First-principles data

Formula, Symmetry, Method, Remark, Result
Ti₅Te, C2/m, r²SCAN, -, volume of the unit cell (Z = 2) 214.1 Å³; volume per atom 17.84 Å³
HfZr₃CN₃, Amm2, PBE, -, unit cell volume 196.3 Å³; number of formula units Z 2; volume per atom 12.27 Å³
Nb₇Cu, I4/mmm, r²SCAN, -, unit cell volume 277.4 Å³; number of atoms in the cell 16
B4N3As, P-6m2, GFN1-xTB (tight binding), doubtful: it relaxed to a cell whose proportions differ from the given one's by over 8%, cell volume 83.99 Å³; number of atoms in the cell 8
SnGeS₂Se₂, P222, r2SCAN+D3(BJ), -, conventional cell volume 351.2 Å³; number of formula units Z 2
Cs₂KRbCa₄Sb₄, I4mm, LDA, -, cell volume V 925.7 Å³; number of atoms in the cell 24; volume per atom 38.57 Å³
CeCo₂P₂, I4/mmm, r²SCAN, doubtful, cell volume 144.5 Å³; number of atoms in the cell 10
Sn₄Pb₄C₅Ge₃, P3m1, rev-vdW-DF2, -, volume of the conventional unit cell 349.3 Å³; number of atoms in the cell 16; volume per atom 21.83 Å³
Cu₄CdHgSn₂Se₄Te₄, Amm2, PET-OMat-S (machine-learned potential), -, volume of the conventional unit cell (32 atoms) 902.3 Å³; volume per atom 28.20 Å³
CeUNi₂Al, Cmmm, r²SCAN, -, volume of the unit cell 374.0 Å³; number of atoms in the cell 20; volume per atom 18.70 Å³
LuFe4Si2, Pnnm, r²SCAN, -, volume of the conventional unit cell (Z = 2) 190.7 Å³
Sr₄SiGeO₈, F222, HISS, -, cell volume 863.3 Å³; number of formula units Z 4
Mg₂Ge₂PAs₃, C2, PET-OMat-S (machine-learned potential), -, conventional cell volume (16 atoms) 396.4 Å³; volume per atom 24.78 Å³
SnS2, Pnnm, LDA, -, unit cell volume 139.4 Å³; number of formula units Z 2; volume per atom 23.24 Å³
NaTh3, Pm-3m, PET-MAD-S 1.6 (machine-learned potential), -, unit cell volume (4 atoms) 124.8 Å³
LiLuAs, P4/nmm, PBE, -, unit cell volume (6 atoms) 113.0 Å³
VAs₂ (vanadium diarsenide), C2/m, r²SCAN, -, unit cell volume 192.0 Å³; number of formula units Z 4
SnGeSi₂O₈, C2, rigid-ion Morse (force field), -, volume of the unit cell 468.5 Å³; number of formula units Z 2; volume per atom 19.52 Å³
ScC₂O₃, P1̄, r2SCAN+rVV10, -, unit cell volume 145.7 Å³; number of atoms in the cell 12; volume per atom 12.14 Å³
Ba₂BiVO₆, Cmc2₁, r²SCAN, -, volume of the unit cell (40 atoms) 754.0 Å³
Ca₂Sn₃, Cmce, r²SCAN, -, cell volume (20 atoms) 591.4 Å³
K₂ThSnS₄, P2/m, HSE06, -, unit cell volume 225.3 Å³; number of formula units Z 1; volume per atom 28.17 Å³
tetragonal KN3, I4/mcm, r²SCAN, -, conventional cell volume 261.1 Å³; number of atoms in the cell 16; volume per atom 16.32 Å³
CsBH₂F₂, P1, PBEsol, -, volume of the unit cell (12 atoms) 205.1 Å³; volume per atom 17.09 Å³